First-principles data

At the r²SCAN shifted to the HSE06 gap level, Na3TbHo2S6 [C2/m, #12] shows a n(0) of 2.22, an electronic dielectric constant of 4.91, a n(589 nm) of 2.32, a birefringence in the long-wavelength limit of 0.115, a birefringence at 589 nm of 0.142 and a ν_d of 16.

According to r²SCAN shifted to the HSE06 gap, BaB2O3(OH)2 [P2/c, #13] has a n(0) of 1.66, an electronic dielectric constant of 2.77, a n(589 nm) of 1.68, a birefringence in the long-wavelength limit of 0.021, a birefringence at 589 nm of 0.021 and a ν_d of 80.

According to r²SCAN shifted to the HSE06 gap, CsKMgF4 [I4mm, #107] has a n(0) of 1.46, an electronic dielectric constant of 2.12, a n(589 nm) of 1.46, a birefringence in the long-wavelength limit of 0.004, a birefringence at 589 nm of 0.004 and a ν_d of 94.

At the r²SCAN shifted to the HSE06 gap level, AgZr2TeO8 [C2/m, #12] shows a n(0) of 2.28, an electronic dielectric constant of 5.22, a n(589 nm) of 3.03, a birefringence in the long-wavelength limit of 0.553, a birefringence at 589 nm of 2.044 and a photon energy hν at the 1 per micron onset of direct absorption of 2.25 eV.

At the r²SCAN+rVV10 shifted to the HSE06 gap level, K8O3Br2 [C2/m] shows a n(0) of 1.61, an electronic dielectric constant of 2.60, a n(589 nm) of 1.73, a birefringence in the long-wavelength limit of 0.020, a birefringence at 589 nm of 0.020 and a photon energy hν at the 1 per micron onset of direct absorption of 2.27 eV.

At the r²SCAN shifted to the HSE06 gap level, BaAg2HfF8 [P2/m, #10] shows a n(0) of 1.57, an electronic dielectric constant of 2.46, a n(589 nm) of 1.58, a birefringence in the long-wavelength limit of 0.031, a birefringence at 589 nm of 0.032 and a ν_d of 67.

According to r²SCAN+rVV10 shifted to the HSE06 gap, C10H8CuN2O6V2 [P-1, #2] has a n(0) of 1.92, an electronic dielectric constant of 3.68, a n(589 nm) of 1.97, a birefringence in the long-wavelength limit of 0.346, a birefringence at 589 nm of 0.382 and a ν_d of 23.

At the r²SCAN+rVV10 shifted to the HSE06 gap level, C14H16N2O3S [Pc, #7] shows a n(0) of 1.84, an electronic dielectric constant of 3.37, a n(589 nm) of 1.96, a birefringence in the long-wavelength limit of 0.500, a birefringence at 589 nm of 0.737 and a photon energy hν at the 1 per micron onset of direct absorption of 3.22 eV.

According to r²SCAN+U shifted to the HSE06 gap, Cu5FeO8 [F-43m, #216] has a n(0) of 3.87, an electronic dielectric constant of 15.0, a n(589 nm) of 1.92, a photon energy hν at the 1 per micron onset of direct absorption of 0.93 eV, a theoretical absorption edge offset above E_g of 0.26 eV and a photon energy hν at the 10 per micron onset of direct absorption of 1.07 eV.

According to r²SCAN+U shifted to the HSE06 gap, BaCaVF7 [P21/c, #14] has a n(0) of 1.52, an electronic dielectric constant of 2.31, a n(589 nm) of 1.53, a birefringence in the long-wavelength limit of 0.015, a birefringence at 589 nm of 0.016 and a ν_d of 82.

At the r²SCAN+rVV10 shifted to the HSE06 gap level, C7H5F2NO [P21, #4] shows a n(0) of 1.73, an electronic dielectric constant of 2.99, a n(589 nm) of 1.77, a birefringence in the long-wavelength limit of 0.303, a birefringence at 589 nm of 0.342 and a ν_d of 25.

According to r²SCAN shifted to the HSE06 gap, CuTiF6 [I4/mmm, #139] has a n(0) of 1.50, an electronic dielectric constant of 2.25, a n(589 nm) of 1.51, a birefringence in the long-wavelength limit of 0.005, a birefringence at 589 nm of 0.003 and a ν_d of 49.

At the r²SCAN+U shifted to the HSE06 gap level, FrZnVF6 [Imma, #74] shows a n(0) of 1.53, an electronic dielectric constant of 2.35, a n(589 nm) of 1.54, a birefringence in the long-wavelength limit of 0.027, a birefringence at 589 nm of 0.029 and a ν_d of 73.

According to r²SCAN shifted to the HSE06 gap, NaCa2AsO [P4/mmm, #123] has a n(0) of 2.49, an electronic dielectric constant of 6.21, a n(589 nm) of 2.80, a birefringence in the long-wavelength limit of 0.179, a birefringence at 589 nm of 0.268 and a photon energy hν at the 1 per micron onset of direct absorption of 1.72 eV.

According to r²SCAN shifted to the HSE06 gap, RaGa(BO3)F2 [P63/m] has a n(0) of 1.66, an electronic dielectric constant of 2.75, a n(589 nm) of 1.67, a birefringence in the long-wavelength limit of 0.045, a birefringence at 589 nm of 0.047 and a ν_d of 78.

According to r²SCAN+U shifted to the HSE06 gap, Mg6MnVO8 [P4/mmm, #123] has a n(0) of 1.83, an electronic dielectric constant of 3.35, a n(589 nm) of 1.86, a birefringence in the long-wavelength limit of 0.062, a birefringence at 589 nm of 0.082 and a ν_d of 34.

According to r²SCAN+rVV10 shifted to the HSE06 gap, K2NiSe2 [Immm] has a n(0) of 2.24, an electronic dielectric constant of 5.01, a n(589 nm) of 2.39, a birefringence in the long-wavelength limit of 0.581, a birefringence at 589 nm of 0.761 and a photon energy hν at the 1 per micron onset of direct absorption of 3.04 eV.

According to r²SCAN+rVV10 shifted to the HSE06 gap, HfTeSe4 [C2/m, #12] has a n(0) of 3.85, an electronic dielectric constant of 14.8, a n(589 nm) of 4.97, a birefringence in the long-wavelength limit of 1.014, a birefringence at 589 nm of 1.784 and a photon energy hν at the 1 per micron onset of direct absorption of 1.23 eV.

At the r²SCAN+rVV10 shifted to the HSE06 gap level, Cs3CeY2S6 [C2/m, #12] shows a n(0) of 2.01, an electronic dielectric constant of 4.04, a n(589 nm) of 2.06, a birefringence in the long-wavelength limit of 0.048, a birefringence at 589 nm of 0.056 and a ν_d of 26.

According to r²SCAN+rVV10 shifted to the HSE06 gap, FeC6N6H4 [P21/c, #14] has a n(0) of 1.71, an electronic dielectric constant of 2.94, a n(589 nm) of 1.74, a birefringence in the long-wavelength limit of 0.044, a birefringence at 589 nm of 0.046 and a ν_d of 36.

According to r²SCAN shifted to the HSE06 gap + SOC, CsPb(BF4)Br2 [P-4m2, #115] has a n(0) of 1.84, an electronic dielectric constant of 3.39, a n(589 nm) of 1.95, a birefringence in the long-wavelength limit of 0.275, a birefringence at 589 nm of 0.391 and a ν_d of 7.1.

According to r²SCAN shifted to the HSE06 gap, Nd(SO4)(OH) [P21/c, #14] has a n(0) of 1.73, an electronic dielectric constant of 2.99, a n(589 nm) of 1.74, a birefringence in the long-wavelength limit of 0.016, a birefringence at 589 nm of 0.017 and a ν_d of 68.

According to r²SCAN shifted to the HSE06 gap, CsGa(SeO4)2 [C2/m, #12] has a n(0) of 1.68, an electronic dielectric constant of 2.81, a n(589 nm) of 1.70, a birefringence in the long-wavelength limit of 0.028, a birefringence at 589 nm of 0.029 and a ν_d of 51.

According to r²SCAN shifted to the HSE06 gap, Er5O4(SeO3)2Cl3 [C2/m] has a n(0) of 1.90, an electronic dielectric constant of 3.60, a n(589 nm) of 1.93, a birefringence in the long-wavelength limit of 0.099, a birefringence at 589 nm of 0.106 and a ν_d of 43.

According to r²SCAN+rVV10 shifted to the HSE06 gap, Sm2TmIn3Se6 [C2/m] has a n(0) of 2.93, an electronic dielectric constant of 8.59, a n(589 nm) of 3.43, a birefringence in the long-wavelength limit of 0.161, a birefringence at 589 nm of 0.389 and a photon energy hν at the 1 per micron onset of direct absorption of 2.08 eV.

At the r²SCAN shifted to the HSE06 gap level, K2HfF6 [Fm-3m, #225] shows a n(0) of 1.43, an electronic dielectric constant of 2.06, a n(589 nm) of 1.44, a ν_d of 92, a photon energy hν at the 1 per micron onset of direct absorption of 9.42 eV and a theoretical absorption edge offset above E_g of 0.10 eV. As measured, K2HfF6 (monoclinic, C2/c) has a refractive index of 1.461 (single crystal, greatest principal value).

At the r²SCAN+rVV10 shifted to the HSE06 gap level, C22H16O2 [Pc] shows a n(0) of 1.89, an electronic dielectric constant of 3.59, a n(589 nm) of 1.99, a birefringence in the long-wavelength limit of 0.430, a birefringence at 589 nm of 0.534 and a ν_d of 10.

According to r²SCAN shifted to the HSE06 gap, LiGaGeO4 [R-3] has a n(0) of 1.68, an electronic dielectric constant of 2.82, a n(589 nm) of 1.70, a birefringence in the long-wavelength limit of 0.020, a birefringence at 589 nm of 0.020 and a ν_d of 47.

According to r²SCAN+rVV10 shifted to the HSE06 gap, CsRbSiTeSe2 [C2/m, #12] has a n(0) of 2.08, an electronic dielectric constant of 4.34, a n(589 nm) of 2.19, a birefringence in the long-wavelength limit of 0.192, a birefringence at 589 nm of 0.257 and a photon energy hν at the 1 per micron onset of direct absorption of 2.98 eV.

According to r²SCAN shifted to the HSE06 gap, BaB4O6F2 [P21/c, #14] has a n(0) of 1.57, an electronic dielectric constant of 2.48, a n(589 nm) of 1.58, a birefringence in the long-wavelength limit of 0.073, a birefringence at 589 nm of 0.075 and a ν_d of 90.

At the r²SCAN shifted to the HSE06 gap level, CsH2BrF8 [C2/m, #12] shows a n(0) of 1.57, an electronic dielectric constant of 2.47, a n(589 nm) of 1.60, a birefringence in the long-wavelength limit of 0.037, a birefringence at 589 nm of 0.037 and a ν_d of 24.

At the r²SCAN+rVV10 shifted to the HSE06 gap level, Li2HPO3·H2O [P21/c, #14] shows a n(0) of 1.54, an electronic dielectric constant of 2.36, a n(589 nm) of 1.55, a birefringence in the long-wavelength limit of 0.026, a birefringence at 589 nm of 0.026 and a ν_d of 73.